CaMg2Sb2 (space group P-3m1) by DFT-r2SCAN => conventional cell volume 142.0 Å³, number of atoms in the cell 5, volume per atom 28.40 Å³
Li2ScGaTe4 (space group I-4) by DFT-r2SCAN => conventional cell volume 513.6 Å³, number of formula units Z 2